First-principles data

Formula & Space group & Theory & Result \\
\hline
In3Ag2LiO6 & C2/m & PBEsol & cell volume V 345.1 Å³; number of atoms in the cell 24; volume per atom 14.38 Å³ \\
Zn2Al2Se5 & P-3m1 & SevenNet-l3i5+D3(BJ) (machine-learned potential) & unit-cell volume (Z = 1) 199.8 Å³ \\
Zn2SeO & P-4m2 & r2SCAN & unit-cell volume 131.0 Å³; number of formula units Z 2 \\
Ga2Ag2SSe3 & C2 & PBEsol & unit cell volume 373.0 Å³; number of atoms in the cell 16 \\